DFT results

Compound, Symmetry, Method, Mean Bader basin volume V_Bader of In [Å^3], Mean Bader basin volume V_Bader of Po [Å^3]
InPo, R3m, r²SCAN+rVV10, 29.7, 46.2